Calculated properties

QSGW predicts that β-SrCN2 (R-3m) (at the r²SCAN equilibrium geometry) has a computed band gap of 6.7 eV. HSE06 hybrid DFT predicts that MnGa2Cl4 (Pbam) has a computed band gap of 3.2 eV. HSE06 hybrid DFT predicts that Fr2NaGaCl6 (Fm-3m) has a computed band gap of 4.2 eV. r2SCAN meta-GGA gives BaCrNiAs2 (I-4m2) ((100) in-plane biaxial strain of +3.6%, no out-of-plane cell relaxation) (remark: doubtful) a computed band gap of 0.0 eV. r2SCAN+rVV10 predicts that Cu5InTe4 (P4/mmm) has a computed band gap of 0.0 eV. r2SCAN meta-GGA predicts that Ta2NbN3 (P-62m) has a computed band gap of 0.0 eV. PBEsol+DMFT predicts that Ca2Ti2As2OCl2 (I4/mmm) (+1.5% equibiaxial strain in (001)) has a computed band gap of 0.0 eV. HSE06 hybrid DFT gives Fe3O4 (Cmcm) a computed band gap of 1.6 eV. PBEsol+DMFT gives FeB (P-6m2) a computed band gap of 0.0 eV. Measurements on FeB (Pnma) find a band gap of 0 eV (a metal, no gap). PBE0-1/3+SOC predicts that Na3H2F (Immm) has a computed band gap of 6.2 eV. HSE06 hybrid DFT predicts that Rb3CeU2S6 (C2/m) has a computed band gap of 0.8 eV. r2SCAN meta-GGA predicts that the (010) surface of MgHg2Te3 (Cc) (13.7 Å film) has a computed band gap of 1.2 eV. HSE06 hybrid DFT predicts that CaSeO3 (P2_1/m) has a computed band gap of 4.8 eV. r2SCAN+rVV10 predicts that CsTiSe2 (C2/c) has a computed band gap of 0.9 eV. HSE06+D3(BJ) predicts that Sn3SeS5 (P3m1) (+0.75% equibiaxial strain in (0001)) has a computed band gap of 1.7 eV. r2SCAN0 predicts that Cs2HgSn3S8 (P2_12_12_1) (geometry optimized at the r²SCAN+rVV10 level) has a computed band gap of 3.5 eV. Experimentally, it has a band gap of 2.72 eV (orthorhombic).